r2SCAN+rVV10 run on GeSb4Te4 (P-3m1, No. 164) finished: width of the hyperbolic range of photon energy = 0.00 eV, chroma C* = 3, lightness L* = 89, redness a* = 0.00, yellowness b* = -3, share of sunlight that a flat surface absorbs = 29 %
DFT (r2SCAN) run on Ta5Al3C (P6_3/mcm, No. 193) finished: density = 11.95 g/cm³, energy above competing phases = 42 meV/atom, cohesive energy = 6.87 eV/atom, states at Fermi level = 0.30 per eV per atom